Simulation summary

## RbPuO(PO4) (space group C2/c, #15)
r2SCAN shifted to the HSE06 gap results
refractive index at 589 nm (perpendicular to the bc plane): 1.71
refractive index at 589 nm (along b): 1.77
refractive index at 589 nm (along c): 2.18

## Li2NpTe3 (space group C2/m)
r2SCAN+rVV10 shifted to the HSE06 gap results
refractive index at 589 nm (at 16° from c): 2.73
refractive index at 589 nm (at 36° from a): 3.00
refractive index at 589 nm (along b): 3.10

## CsAgNpSe3 (space group Cmcm, #63)
r2SCAN+rVV10 shifted to the HSE06 gap results
refractive index at 589 nm (along a): 2.98
refractive index at 589 nm (along b): 2.56
refractive index at 589 nm (along c): 3.89

## AlSiCN (space group P3m1, #156)
r2SCAN shifted to the HSE06 gap results
refractive index at 589 nm (across c): 2.31
refractive index at 589 nm (along c): 2.32

## YCrTeO6 (space group P-31c)
r2SCAN+U shifted to the HSE06 gap results
refractive index at 589 nm (across c): 2.00
refractive index at 589 nm (along c): 1.90

## Rb2CaBe2S4 (space group C2/m)
r2SCAN shifted to the HSE06 gap results
refractive index at 589 nm (perpendicular to the ab plane): 2.04
refractive index at 589 nm (along a): 2.07
refractive index at 589 nm (along b): 2.08

## Zn3Te2Se (space group Cc, #9)
r2SCAN+rVV10 shifted to the HSE06 gap results
refractive index at 589 nm (along b): 2.91
refractive index at 589 nm (at 31° from a): 2.91
refractive index at 589 nm (at 12° from c): 2.92

## RbAuNpS3 (space group Cmcm, #63)
r2SCAN+rVV10 shifted to the HSE06 gap results
refractive index at 589 nm (along a): 3.07
refractive index at 589 nm (along b): 2.40
refractive index at 589 nm (along c): 3.32

## K2AuU2Se6 (space group C2/m, #12)
r2SCAN+rVV10 shifted to the HSE06 gap results
refractive index at 589 nm (at 8° from b): 1.90
refractive index at 589 nm (at 38° from a): 2.32
refractive index at 589 nm (at 23° from c): 2.61

## Na2HgOCl2 (space group Cmcm)
r2SCAN+rVV10 shifted to the HSE06 gap results
refractive index at 589 nm (along a): 1.64
refractive index at 589 nm (along b): 1.73
refractive index at 589 nm (along c): 1.77

## Cu2O(PO4) (space group Pnnm, #58)
r2SCAN shifted to the HSE06 gap results
refractive index at 589 nm (along a): 4.56
refractive index at 589 nm (along b): 2.45
refractive index at 589 nm (along c): 1.73

## C12H8FeN4S2 (space group C2/c, #15)
r2SCAN+rVV10 shifted to the HSE06 gap results
refractive index at 589 nm (at 37° from a): 1.80
refractive index at 589 nm (at 14° from c): 2.42
refractive index at 589 nm (along b): 2.49